Computed values

r2SCAN predicts that K6AgSn2 (space group R-3m) has a net spin magnetisation including spin-orbit coupling of 0.36 μB per formula unit.